Calculated properties

- Zr2TiCu in No. 123: PBEsol+DMFT electronic heat capacity coefficient γ 7.624 mJ/(mol K²)
- Hf4MoIr3 in No. 69: PBEsol+DMFT electronic heat capacity coefficient γ 7.512 mJ/(mol K²)
- Pd2Si in Fm-3m: PBEsol+DMFT electronic heat capacity coefficient γ 4.050 mJ/(mol K²) [experiment: Pd2Si (P-62m): Sommerfeld coefficient = 1.659 mJ/(mol K²) (low-temperature specific heat)]
- IrCoCuAl, (110) film, about 8 Å thick, with Ga for the outermost Al: PBEsol+DMFT electronic heat capacity coefficient γ 18.752 mJ/(mol K²)
- Zr2NiSn in No. 11: PBEsol+DMFT electronic heat capacity coefficient γ 8.908 mJ/(mol K²)
- TiRh in P4/mmm: PBEsol+DMFT electronic heat capacity coefficient γ 7.740 mJ/(mol K²) [experiment: TiRh (phase not stated): Sommerfeld coefficient = 4.92 mJ/(mol K²) (low-temperature specific heat)]
- MnFe3CoNi in No. 99: PBEsol+DMFT electronic heat capacity coefficient γ 67.14 mJ/(mol K²)
- SrCuNiP2 in No. 22, F222 order: PBEsol+DMFT electronic heat capacity coefficient γ 4.545 mJ/(mol K²)
- Mg2RuGa in No. 194: PBEsol+DMFT electronic heat capacity coefficient γ 4.280 mJ/(mol K²)
- Co2Pt8ZnCd in I4/mmm: PBEsol+DMFT electronic heat capacity coefficient γ 187.1 mJ/(mol K²)
- Ti2Cr2C3 in No. 166, on the lattice of Ti2Mo2C3: PBEsol+DMFT electronic heat capacity coefficient γ 44.765 mJ/(mol K²)
- HfTaNi6 in P-6m2: PBEsol+DMFT electronic heat capacity coefficient γ 8.512 mJ/(mol K²)